Calculated properties

* NbNi4Al5 [P4/mmm, No. 123]: BEEF-vdW lowest optical-branch frequency at the BZ center (negative for an imaginary mode) 90.00 cm^-1
* C4H10CuN2O4 [C2/m, No. 12]: r2SCAN+rVV10 formation energy relative to the convex hull 97 meV atom⁻¹, cohesive energy E_c 4.37 eV atom⁻¹, mass density 2.07 g/cm³